Computed values

MgCrN2 in R-3m; PBEsol; shear modulus 158 GPa; Young modulus 381 GPa
La2YCu9 in R-3m; r2SCAN; ratio of absorption cross-section to particle volume for a small sphere suspended in water at wavelengths of 400 to 700 nm 20 μm²/μm³; ratio of absorption cross-section to particle volume for a small sphere suspended in water at wavelengths of 700 to 1350 nm 3.9 μm²/μm³
Ca2BiAs2 in P4/mbm; r2SCAN+rVV10; unscreened free-electron (Drude) plasma energy 3.16 eV; minimum Drude plasma frequency over polarization directions 2.02 eV; lowest bulk plasmon energy 1.66 eV; optical transparency window width ΔE above the plasmon 0.00 eV; negative of the ratio of the real to the imaginary part of the permittivity at 633 nm 0.23; absorptance averaged over the solar spectrum in the opaque limit 43 %
SrLa2Rh in P63/mmc; r2SCAN; saturation magnetic polarisation Js 0.040 T
CaCuIn5 in P4/mmm; r2SCAN; Ca 3d projected DOS at the Fermi level (states/eV per Ca atom) 0.31; Cu 3d projected DOS at the Fermi level (states/eV per Cu atom) 0.12; In 5s projected DOS at the Fermi level (states/eV per In atom) 0.10; In 5p projected DOS at the Fermi level (states/eV per In atom) 0.32
Sr3CaIrO6(10-11) in R-3c, outermost layer O, subsurface SrCa, from the bulk band edges; r2SCAN; surface electron affinity 2.37 eV
Na2CoH2F8 in C2/m; r2SCAN+U; computed energy band gap 2.22 eV
H2InI5 in P1; rVV10 (remark: doubtful); electron effective mass m* 0.65 m_0
HfSn2 in Fddd, (311) surface; RPBE; hydrogen adsorption energy calculated with the RPBE functional -0.23 eV
InGaSeTe in P3m1, (0001) in-plane biaxial strain of -0.5%; rVV10; lowest zone-centre optic mode frequency (negative when imaginary) 15.82 cm⁻¹
GeNb(PO4)3 in R3c; HSE06; electronic contribution to the dielectric constant 2.95; refractive index 1.72; double refraction 0.034; sub-bandgap reflectance 0.070; optical polarizability 21.2 Å³ per formula unit
gamma-Ni2SiO4, (001) in-plane biaxial strain of +3%; rigid-ion Morse (force field); total energy per atom referenced to zero strain 16.64 meV/atom; average of the two in-plane principal stresses (tension taken as positive) 8.776 GPa
Zr6FeZn5 in Immm; r2SCAN; shear modulus 43.6 GPa; Young modulus 116 GPa; Poisson's ratio ν 0.33; density 7.11 g cm⁻³; bulk modulus 112 GPa; universal anisotropic index 0.94
CaPd4Al6 in P-6m2, Pt substituting for Pd (9-fold site), 1 in 12; r2SCAN; ΔE_sub -0.88 eV
LaAg8Ga4 in I4/mmm; r2SCAN; ratio of absorption cross-section to particle volume for a small sphere suspended in water at wavelengths of 400 to 700 nm 19 μm²/μm³; ratio of absorption cross-section to particle volume for a small sphere suspended in water at wavelengths of 700 to 1350 nm 3.4 μm²/μm³
Ag4TiTeS3 in Cm; PBEsol+DMFT; maximum dynamically screened moment of a d shell in the paramagnetic state 0.037 μ_B; max. d-shell μ_inst 1.522 μ_B
Sr5Ag2O8 in I4/mmm; r2SCAN; electronic contribution to the dielectric constant 4.54; ionic permittivity 8.97; refractive index 2.13; double refraction 0.317; sub-bandgap reflectance 0.131; optical polarizability 29.0 Å³ per formula unit
chalcopyrite AgGaS2 in I-42d; RPBE (remark: the highest polar mode's); TO phonon wavenumber at the Brillouin zone centre 321 cm⁻¹
kappa-Fe3AlC in Pm-3m, double counting: fixed, bands: r2scan, kelvin: 600; r2SCAN+DMFT at 600 K with a fixed double counting, paramagnetic; energy gap from paramagnetic DMFT 0.0 eV; maximum persistent local magnetic moment along one axis in the paramagnetic state (DMFT) 0.41 μ_B
YCu4Ga in Cmmm, neutral Cu monovacancy (6-fold site), 36-atom simulation cell; HSE06; N(E) within ~0.4 eV of EF 0.386 states/eV per atom
Pt2CuAl in I4/mmm; HISS; atomic volume 13.7 A^3/atom
Sc2Mg2C in R-3m; r2SCAN; scandium electric field gradient (Vzz) 1.41 ×10²¹ V/m²; electric field gradient asymmetry η at the scandium nucleus 0.00; Sc NQCC (absolute value) 7.49 MHz; highest zero-field quadrupole resonance frequency of the Sc nuclei 1.61 MHz; magnesium electric field gradient (Vzz) -0.85 ×10²¹ V/m²; electric field gradient asymmetry η at the magnesium nucleus 0.00
Ba2CdF6 in Immm; SevenNet-0 (machine-learned potential); atomic volume 18.3 A^3/atom
Na3SiH7 in P4/mbm; HSE06@PBE; computed energy band gap 3.33 eV
CaV2O6 in C2/m, neutral Ca monovacancy, calcium-rich environment; r2SCAN; net magnetic moment change Δμ 0.0 μ_B
YIn2ScN4 in Pm; MGGAC; hole effective mass (harmonic mean over directions) 1.609 m_0
AlN in P42/mnm, N interstitial; r2SCAN with HSE06 band edges; (+2/+1) defect level above the top of the valence band 0.37 eV; (+2/+1) defect level below the bottom of the conduction band 4.84 eV; (+1/0) defect level above the top of the valence band 1.68 eV; (+1/0) defect level below the bottom of the conduction band 3.53 eV; (0/−1) defect level above the top of the valence band 2.30 eV; (0/−1) defect level below the bottom of the conduction band 2.90 eV
PbPd3O6 in Cmmm; r2SCAN; atomic volume 12.3 A^3/atom
monoclinic β-MoO3, valence-band holes; HSE06 with spin–orbit coupling; absolute Seebeck coefficient S(T = 300 K) at doping level N = 1e+18 cm⁻³ 751 μV K⁻¹; absolute Seebeck coefficient S(T = 300 K) at doping level N = 1e+19 cm⁻³ 553 μV K⁻¹; absolute Seebeck coefficient S(T = 300 K) at doping level N = 1e+20 cm⁻³ 356 μV K⁻¹; absolute Seebeck coefficient S(T = 300 K) at doping level N = 1e+21 cm⁻³ 165 μV K⁻¹
Gd2Mo2O7 in Fd-3m, u: 3.8, j: 0.2, double counting: following, bands: r2scan, kelvin: 600; r2SCAN+DMFT at 600 K with U = 3.8 eV and J = 0.2 eV, paramagnetic; energy gap from paramagnetic DMFT 0.0 eV; maximum persistent local magnetic moment along one axis in the paramagnetic state (DMFT) 1.18 μ_B; largest DMFT instantaneous on-site magnetic moment (z component) 1.82 μ_B
H4PbNCl3 in R3, [1-100], [0001] shear strain component = +3.38%; PBEsol; computed energy band gap 2.61 eV
Sr2CAs2ClBr in Cm, -0.5% uniaxial deformation along [010]; HSE06 (remark: without LO-TO splitting); highest phonon wavenumber at q = 0 (without LO–TO splitting) 1117 cm⁻¹